Calculated properties

Crystal  Space group  System  Theory  Remark  Result  experiment
HfTi₃  R3̄m  double counting: fixed, bands: pbesol, kelvin: 600  PBEsol+DMFT at 600 K with a fixed double counting  -  relative DMFT spectral weight of the magnetic ions at the poorer gap edge (taken as 0 for no gap or a gap set by a wide band) 0.00 %; electronic heat capacity coefficient by DMFT 24.8 mJ/(mol K²)  -
Sc₄Ag₃Sn  P4/mmm  -  r²SCAN  -  E_hull 45 meV per atom; cohesive energy 3.89 eV per atom; density of states at the Fermi level 0.76 per eV per atom; unenhanced Sommerfeld coefficient γ 14.24 mJ/(mol K²); ρ_calc 6.26 g cm⁻³; heat of formation with spin-orbit effects included -0.392 eV per atom  -
a-Si₀.₆₈B₀.₃₂O₀.₇₃₆N₀.₇₃₆  -  -  r2SCAN+rVV10  a learned potential made the glass  S_vib at T = 300 K 1.35 k_B per atom; zero-point vibrational energy 117 meV per atom  -
K3PaU2S6  C2/m  -  r2SCAN+rVV10  -  E_hull 17 meV per atom; cohesive energy 5.11 eV per atom; density of states at the Fermi level 0.40 per eV per atom; unenhanced Sommerfeld coefficient γ 11.3 mJ/(mol K²); ρ_calc 5.40 g cm⁻³; heat of formation with spin-orbit effects included -1.759 eV per atom  -
In₆Ga₃Sn  R32  -  r²SCAN  -  cohesive energy 2.55 eV per atom; density of states at the Fermi level 0.37 per eV per atom; unenhanced Sommerfeld coefficient γ 8.8 mJ/(mol K²); ρ_calc 6.78 g cm⁻³; heat of formation with spin-orbit effects included 0.071 eV per atom  -
HfFe₆Al₆  Immm  -  r²SCAN  -  E_hull 0.0 meV per atom; cohesive energy 4.63 eV per atom; density of states at the Fermi level 0.41 per eV per atom; unenhanced Sommerfeld coefficient γ 12.7 mJ/(mol K²); ρ_calc 6.35 g cm⁻³; heat of formation with spin-orbit effects included -0.330 eV per atom  -
HoNi2B2C  I4/mmm  -  PBEsol+DMFT  -  electronic specific-heat coefficient γ 7.554 mJ/(mol K²)  -
KSn2Cl5  I4/mcm  -  r2SCAN+rVV10  -  constant-volume heat capacity at 50 K 94.4 J/(mol K); constant-volume heat capacity at 100 K 153.6 J/(mol K); constant-volume heat capacity at 200 K 185.6 J/(mol K); constant-volume heat capacity at 298 K 192.8 J/(mol K); constant-volume heat capacity at 600 K 197.6 J/(mol K); constant-volume heat capacity at 1000 K 199.2 J/(mol K)  -
La₃B₄  Immm  -  r²SCAN  -  E_hull 58 meV per atom; cohesive energy 5.61 eV per atom; density of states at the Fermi level 0.53 per eV per atom; unenhanced Sommerfeld coefficient γ 8.82 mJ/(mol K²); ρ_calc 5.54 g cm⁻³  -
FeRh₄Ir₄  I4/mmm  -  r²SCAN  -  E_hull 23 meV per atom; cohesive energy 6.15 eV per atom; density of states at the Fermi level 1.08 per eV per atom; unenhanced Sommerfeld coefficient γ 22.77 mJ/(mol K²); ρ_calc 16.56 g cm⁻³; heat of formation with spin-orbit effects included -0.063 eV per atom  -
CoAlO₃  R3c  -  r2SCAN, harmonic  -  high-to-low edge ratio of the lowest-lying vibrational band gap at the r2SCAN level (1 if no gap opens) 1.03; r2SCAN ZPE 90.9 meV per atom; harmonic vibrational entropy at 298 K from r2SCAN 53.5 J/(mol K)  -
Cu₂RhCo₄Ni  P4/mmm  cell parameters taken from Ir₂RhCo₄Ni  PBEsol+DMFT  -  electronic specific-heat coefficient γ 166.72 mJ/(mol K²)  -
FeIr₄Zn₂Sn  P4/mmm  -  r²SCAN  -  E_hull 30 meV per atom; cohesive energy 5.14 eV per atom; density of states at the Fermi level 0.19 per eV per atom; unenhanced Sommerfeld coefficient γ 3.52 mJ/(mol K²); ρ_calc 15.55 g cm⁻³; heat of formation with spin-orbit effects included -0.190 eV per atom  -
Sc₂CoRh₃Sn₂  Fmmm  -1.5% [100] uniaxial strain  PBEsol+DMFT  -  electronic specific-heat coefficient γ 15.632 mJ/(mol K²)  -
FeNi₁₅Al₄  P4/mmm  -  r²SCAN  -  E_hull 0.0 meV per atom; cohesive energy 4.81 eV per atom; density of states at the Fermi level 0.49 per eV per atom; unenhanced Sommerfeld coefficient γ 23.0 mJ/(mol K²); ρ_calc 7.92 g cm⁻³  -
NiRuSe₄  P2₁/c  -  r²SCAN  -  constant-volume heat capacity at 50 K 30.0 J/(mol K); constant-volume heat capacity at 100 K 87.0 J/(mol K); constant-volume heat capacity at 200 K 129.0 J/(mol K); constant-volume heat capacity at 298 K 139.8 J/(mol K); constant-volume heat capacity at 600 K 147.0 J/(mol K); constant-volume heat capacity at 1000 K 148.8 J/(mol K)  -
Cu2MgGeSe4  I-42m  -  r²SCAN  -  constant-volume heat capacity at 50 K 67.2 J/(mol K); constant-volume heat capacity at 100 K 129.6 J/(mol K); constant-volume heat capacity at 200 K 176.0 J/(mol K); constant-volume heat capacity at 298 K 188.0 J/(mol K); constant-volume heat capacity at 600 K 196.8 J/(mol K); constant-volume heat capacity at 1000 K 198.4 J/(mol K)  -
ZnTiF6  R-3  -  r²SCAN  -  constant-volume heat capacity at 50 K 32.8 J/(mol K); constant-volume heat capacity at 100 K 82.4 J/(mol K); constant-volume heat capacity at 200 K 139.2 J/(mol K); constant-volume heat capacity at 298 K 164.8 J/(mol K); constant-volume heat capacity at 600 K 188.8 J/(mol K); constant-volume heat capacity at 1000 K 196.0 J/(mol K)  -
IrAu₂Zn₅  I4/mmm  -  r²SCAN  -  E_hull 34 meV per atom; cohesive energy 2.89 eV per atom; density of states at the Fermi level 0.24 per eV per atom; unenhanced Sommerfeld coefficient γ 4.48 mJ/(mol K²); ρ_calc 12.93 g cm⁻³; heat of formation with spin-orbit effects included -0.219 eV per atom  -
Y₆Au₂C  P2₁/c  -  r²SCAN  -  E_hull 5 meV per atom; cohesive energy 4.96 eV per atom; density of states at the Fermi level 1.13 per eV per atom; unenhanced Sommerfeld coefficient γ 24.03 mJ/(mol K²); ρ_calc 6.80 g cm⁻³; heat of formation with spin-orbit effects included -0.631 eV per atom  -
hexagonal-diamond germanium (Ge)  P6₃/mmc  -  r²SCAN  -  constant-volume heat capacity at 50 K 6.3 J/(mol K); constant-volume heat capacity at 100 K 14.0 J/(mol K); constant-volume heat capacity at 200 K 21.0 J/(mol K); constant-volume heat capacity at 298 K 23.0 J/(mol K); constant-volume heat capacity at 600 K 24.4 J/(mol K); constant-volume heat capacity at 1000 K 24.8 J/(mol K)  Ge (cubic, Fd-3m): heat capacity = 23.4 J/(mol K) (single crystal)
Ti₂Mo  C2/m  -  r²SCAN  -  E_hull 46 meV per atom; cohesive energy 5.04 eV per atom; density of states at the Fermi level 1.25 per eV per atom; unenhanced Sommerfeld coefficient γ 8.82 mJ/(mol K²); ρ_calc 6.46 g cm⁻³  -
Ti₂NbCo₃  Amm2  -  PBEsol+DMFT  -  electronic specific-heat coefficient γ 41.634 mJ/(mol K²)  -
Zr₂MnRu₅B₂  P4/mbm  -  r²SCAN  -  E_hull 0.0 meV per atom; cohesive energy 6.44 eV per atom; density of states at the Fermi level 0.50 per eV per atom; unenhanced Sommerfeld coefficient γ 11.9 mJ/(mol K²); ρ_calc 9.55 g cm⁻³  -
ScMgAu₂Al₂  P3̄m1  -  r²SCAN  -  E_hull 26 meV per atom; cohesive energy 3.94 eV per atom; density of states at the Fermi level 0.37 per eV per atom; unenhanced Sommerfeld coefficient γ 5.22 mJ/(mol K²); ρ_calc 8.05 g cm⁻³; heat of formation with spin-orbit effects included -0.678 eV per atom  -
BaAg₄Te₃  P4/mmm  -  r2SCAN+rVV10  -  S_vib at 50 K 114.4 J/(mol K); S_vib at 100 K 224.0 J/(mol K); S_vib at 200 K 354.4 J/(mol K); S_vib at 298 K 432.0 J/(mol K); S_vib at 600 K 570.4 J/(mol K); S_vib at 1000 K 672.0 J/(mol K)  -
NaLuS2  R-3m  -  r²SCAN  -  constant-volume heat capacity at 50 K 24.0 J/(mol K); constant-volume heat capacity at 100 K 58.0 J/(mol K); constant-volume heat capacity at 200 K 85.2 J/(mol K); constant-volume heat capacity at 298 K 92.8 J/(mol K); constant-volume heat capacity at 600 K 98.0 J/(mol K); constant-volume heat capacity at 1000 K 99.2 J/(mol K)  -
PdRu₅Ge₃  Amm2  -  PBEsol+DMFT  -  electronic specific-heat coefficient γ 24.768 mJ/(mol K²)  -
LiSn  P2/m  -  r²SCAN  -  E_hull 0.0 meV per atom; cohesive energy 2.75 eV per atom; density of states at the Fermi level 0.26 per eV per atom; unenhanced Sommerfeld coefficient γ 1.24 mJ/(mol K²); ρ_calc 5.07 g cm⁻³; heat of formation with spin-orbit effects included -0.328 eV per atom  LiSn (ζ): formation enthalpy = -70.2 kJ/mol, or -0.364 eV/atom
LaCo₂Si  R3̄m  -  PBEsol+DMFT  -  electronic specific-heat coefficient γ 10.416 mJ/(mol K²)  -
Ti₅Te₈  C2/m  -  r2SCAN+rVV10  -  E_hull 0.0 meV per atom; cohesive energy 4.30 eV per atom; density of states at the Fermi level 0.37 per eV per atom; unenhanced Sommerfeld coefficient γ 11.3 mJ/(mol K²); ρ_calc 6.26 g cm⁻³; heat of formation with spin-orbit effects included -0.861 eV per atom  -
Ba₃Ag₂In₃  Cmcm  -  r²SCAN  -  E_hull 72 meV per atom; cohesive energy 2.81 eV per atom; density of states at the Fermi level 0.83 per eV per atom; unenhanced Sommerfeld coefficient γ 15.68 mJ/(mol K²); ρ_calc 6.17 g cm⁻³  -